DFT results

| compound | space group | case | theory | result |
|---|---|---|---|---|
| SnSi3 | P3m1, no. 156 | point defect As(Si) (site 3 of 9), 1 out of 27 | r2SCAN meta-GGA | density of states N(E) averaged over approximately E_F ± 0.4 eV 0.176 states/eV per atom |
| BaCdCu4O6 | Pmm2 | - | GGA-PBEsol | density of states N(E) averaged over approximately E_F ± 0.4 eV 0.299 states/eV per atom |
| TaMo7 | R-3m, no. 166 | vanadium on the Mo site (site 2 of 4), 1 out of 28 | HSE06 hybrid DFT | density of states N(E) averaged over approximately E_F ± 0.4 eV 0.386 states/eV per atom |
| Cr2Te3Se | P21, no. 4 | - | HSE06 hybrid DFT | density of states N(E) averaged over approximately E_F ± 0.4 eV 0.221 states/eV per atom; spin polarization P close to the Fermi level 62.23 %; largest local spin magnetic moment μ_spin 3.593 μ_B; ΔE_mix vs. Pa-3 CrSe2 and Pa-3 CrTe2 8.258 meV atom⁻¹ |
| Mg2Rh4SnGe | P4/mmm, no. 123 | neutral point defect O(i), simulation box of 32 atoms | r2SCAN meta-GGA | density of states N(E) averaged over approximately E_F ± 0.4 eV 0.320 states/eV per atom |
| VCrB2 | Amm2, no. 38 | - | r2SCAN meta-GGA | density of states N(E) averaged over approximately E_F ± 0.4 eV 0.498 states/eV per atom |
| Bi2SbSe4 | Imma, no. 74 | in the Bi2SbTe4 lattice | MS-PBEl | density of states N(E) averaged over approximately E_F ± 0.4 eV 0.421 states/eV per atom |
| CaMgIn | I4/mmm | - | r2SCAN meta-GGA | density of states N(E) averaged over approximately E_F ± 0.4 eV 0.572 states/eV per atom |
| Ca3GaO | Pm-3m, no. 221 | - | WC | density of states N(E) averaged over approximately E_F ± 0.4 eV 0.573 states/eV per atom |
| AgAl7 | Fm-3m, no. 225 | - | r2SCAN+SOC | density of states N(E) averaged over approximately E_F ± 0.4 eV 0.326 states/eV per atom |
| Pd5AuSn3 | P63/mcm, no. 193 | external pressure of 5 GPa | HSE06 hybrid DFT | density of states N(E) averaged over approximately E_F ± 0.4 eV 0.243 states/eV per atom |
| Ti6NiAg3Al2 | I4mm, no. 107 | - | HSE06 hybrid DFT | density of states N(E) averaged over approximately E_F ± 0.4 eV 0.809 states/eV per atom |
| Au2SiSb5Se6 | P1, no. 1 | dopants close together | r2SCAN meta-GGA | density of states N(E) averaged over approximately E_F ± 0.4 eV 0.321 states/eV per atom |
| Be4CdSnS6 | P2/m | - | MS-PBEl | density of states N(E) averaged over approximately E_F ± 0.4 eV 0.036 states/eV per atom |
| HfRh2Cu | P4/mmm, no. 123 | neutral point defect Hf(Cu), simulation box of 32 atoms | r2SCAN meta-GGA | density of states N(E) averaged over approximately E_F ± 0.4 eV 0.466 states/eV per atom |
| MgAu4P2 | P42/mnm, no. 136 | - | r2SCAN-L | density of states N(E) averaged over approximately E_F ± 0.4 eV 0.174 states/eV per atom |